learned potential, on a structure that it relaxed and DFT didn't predicts that the (10$\bar{1}$0) surface plane of NPSc$_2$ (P6$_3$/mmc, hexagonal) (slab: large) has an O adsorption energy from a machine-learned potential (geometry optimized with that potential, not DFT) of -1.35 eV.